Simulation summary

At the r2SCAN meta-GGA level, cubic ReYLiH6 (F-43m) shows a unit-cell volume (36 atoms) of 342.0 Å³ and a volume per atom of 9.500 Å³.

According to MACE-MPA-0 (machine-learned potential), orthorhombic Fe3Cr (Pmmn) has a volume of the unit cell (Z = 2) of 86.73 Å³ and a volume per atom of 10.84 Å³.